DFT results

r2SCAN meta-GGA gives Zr$_2$NiSi [#51] an average volume per atom of 17.2 A^3/atom. r2SCAN+rVV10 predicts that InGaSeS$_2$ [#36] has an average volume per atom of 23.3 A^3/atom.